Within r2SCAN+SOC, tetragonal S2O5F2 (P-42_1c) is found to have a valence-band spin-splitting energy of 0.00 meV and a conduction band spin-splitting energy of 0.00 meV.

Within r2SCAN+SOC, trigonal CaTiTeO6 (P312) is found to have a valence-band spin-splitting energy of 0.00 meV and a conduction band spin-splitting energy of 0.00 meV.

Within r2SCAN+SOC, SnO (Pbcm) is found to have a valence-band spin-splitting energy of 0.00 meV, a k-linear spin-splitting coefficient of the valence band of 0.00 eV Å, a conduction band spin-splitting energy of 0.00 meV and a spin-splitting strength α in the conduction band of 0.00 eV Å.

Within r2SCAN+SOC, KZnAsCl6 (P312) is found to have a valence-band spin-splitting energy of 13 meV and a conduction band spin-splitting energy of 170 meV.

trigonal Rb3Ge2TaO8 (P-3m1) was studied in r2SCAN+SOC, where its valence-band spin-splitting energy equals 0.00 meV, its k-linear spin-splitting coefficient of the valence band equals 0.00 eV Å, its conduction band spin-splitting energy equals 0.00 meV and its spin-splitting strength α in the conduction band equals 0.00 eV Å.

langasite-type STGS was studied in r2SCAN+SOC, where its valence-band spin-splitting energy equals 12 meV, its conduction band spin-splitting energy equals 1 meV and its spin-splitting strength α in the conduction band equals 0.07 eV Å.

Within r2SCAN+SOC, orthorhombic CsK2AlAs2 (Ibam) is found to have a valence-band spin-splitting energy of 0.00 meV, a k-linear spin-splitting coefficient of the valence band of 0.00 eV Å, a conduction band spin-splitting energy of 0.00 meV and a spin-splitting strength α in the conduction band of 0.00 eV Å.

Within r2SCAN+SOC, AgVCl6 (R-3) is found to have a valence-band spin-splitting energy of 0.00 meV, a k-linear spin-splitting coefficient of the valence band of 0.00 eV Å, a conduction band spin-splitting energy of 0.00 meV and a spin-splitting strength α in the conduction band of 0.00 eV Å.